{"formula": "K4LaCe3S8", "sg": "R-3m, no. 166", "xc": "r²SCAN+rVV10 shifted to the HSE06 gap", "refractive index at long wavelengths": 2.00, "electronic permittivity": 4.01, "refractive index at 589 nm": 2.06, "birefringence at long wavelengths": 0.104, "birefringence at 589 nm": 0.122, "Abbe number": 22}
{"formula": "C7H4O2ClF", "sg": "P-1, no. 2", "xc": "r²SCAN+rVV10 shifted to the HSE06 gap", "refractive index at long wavelengths": 1.80, "electronic permittivity": 3.26, "refractive index at 589 nm": 1.86, "birefringence at long wavelengths": 0.492, "birefringence at 589 nm": 0.554, "Abbe number": 20}